First-principles data

r2SCAN gives CoGe2 in Fm-3m a cell volume V of 175.7 Å³, a number of formula units Z of 4 and a volume per atom of 14.64 Å³. r2SCAN+U gives MnPoO3 in Pnma, No. 62 a cell volume V (20 atoms) of 261.2 Å³. non-SCC DFTB (tight binding) gives silicon dioxide in Cc, No. 9 a cell volume V (24 atoms) of 343.3 Å³. r2SCAN+D3(BJ) gives HfV3B8 in P6/mmm a cell volume V (12 atoms) of 97.95 Å³.